Simulation summary

Formula  Symmetry  Case  Functional  Remark  Result
TiP4O12  C2/c, monoclinic  -  r2SCAN meta-GGA  -  mean Bader basin volume (Ti) 6.8 Å³; mean Bader basin volume (P) 2.9 Å³; mean Bader basin volume (O) 15.9 Å³
Rh2InP (rhodium indium phosphide)  Pmmn, orthorhombic  (100) facet, t_film = 7.1 Å  HSE06 hybrid DFT  doubtful  work function 4.7 eV